Simulation summary

formula & space group & method & remark & magnetic moment [μ_B/atom] \\
\hline
YNi$_{4}$ & C2/m & r2SCAN & - & 0.2 \\
La$_{2}$Ni$_{16}$Ga & R3m & r2SCAN & - & 0.4 \\
FeCoAl$_{3}$ & P4mm & r2SCAN & the magnetic order is undecided & 0.0 \\